Calculated properties

Calculations on monoclinic K2Mn2C12O12·2H2O (P21/c) with r2SCAN+rVV10 yield an elastic constant C11 of 65.3 GPa, an elastic constant C12 of 21.6 GPa, an elastic constant C13 of 41.3 GPa, an elastic constant C22 of 54.1 GPa, an elastic constant C23 of 29.4 GPa and an elastic constant C33 of 106 GPa. With r²SCAN, we obtain for triclinic W-Mo compound WMo2 (P-1) an elastic constant C11 of 451 GPa, an elastic constant C12 of 209 GPa, an elastic constant C13 of 208 GPa, an elastic constant C22 of 466 GPa, an elastic constant C23 of 189 GPa and an elastic constant C33 of 465 GPa.